First-principles data

formula  space group  lab value  method  room-temperature resistivity [μΩ cm]
V3B2  P4/mbm, #127  resistivity 19 μΩ cm  DFT (r2SCAN)  9.7
Al2Mg6Ba  P4/mmm, #123  -  DFT (r2SCAN)  12.9